r2SCAN run on HfInN₃Zn [#166] finished: volume of the unit cell (hexagonal axes) = 518.0 Å³, number of atoms in the cell = 36
HSE06 run on CdGeN₂ [#122] finished: volume of the unit cell = 208.5 Å³, number of formula units Z = 4